Simulation summary

* RbK2ScF6 [P21/c]: r²SCAN ε_p of occupied Rb states -6.72 eV, F p-band minimum minus Rb p-band maximum 4.86 eV